Simulation summary

lithium bismuth tungsten oxide LiBiW2O8 in I-4 | DFT (r2SCAN) | frequency of the lowest Γ-point optical mode (negative values denote imaginary frequencies) -104.8 cm^-1 | mean electronic dielectric constant ε∞ 4.591 | mean long-wavelength refractive index 2.143 | linear birefringence (e-ray index minus o-ray index) -0.063
InCl2Br in C2/m, under +3% shear between [010] and [001] | r2SCAN+D3(BJ) | frequency of the lowest Γ-point optical mode (negative values denote imaginary frequencies) 56.52 cm^-1